Computed values

## NaPbScCl₆ (P3̄1c, #163)
r2SCAN+rVV10 results
energy above hull: 25 meV/atom
cohesive energy: 3.87 eV/atom
density: 3.37 g/cm³
formation energy with spin-orbit coupling: -2.023 eV/atom

## Rb₂KNa₃Br₆ (C2/m, #12)
r2SCAN+rVV10 results
energy above hull: 26 meV/atom
cohesive energy: 3.11 eV/atom
density: 3.32 g/cm³